First-principles data

According to DFT (r2SCAN), tetragonal Mn4N3 [P4/nmm] has a ρ of 6.11 g/cm^3, an energy relative to competing phases of 9 meV per atom, a cohesion energy of 4.47 eV atom⁻¹ and a N(EF) of 0.28 per eV per atom.

According to DFT (r2SCAN), La8Al2Ge [C2/m] has a (ρλ)_max (worst transport axis) of 40.5 ×10⁻¹⁶ Ω m².